Calculated properties

Compound  Space group  Functional  Remark  Mixing energy relative to AgSbSe and AgAsSe in the Pnma structure [meV atom⁻¹]
Ag4Sb3AsSe4  Pm, No. 6  WC  doubtful: it includes the strain energy of another functional's geometry  -0.699